Simulation summary

formula	space group	method	crystallographic density Dx [g/cc]	formation energy with respect to competing phases [meV per atom]	E_coh [eV/atom]	experiment
Ag2FeSiS4	Pmn21	DFT-r2SCAN	4.28	15	3.85	Ag2FeSiS4 (monoclinic): density = 4.242 g/cm³ (single crystal, calculated from X-ray cell)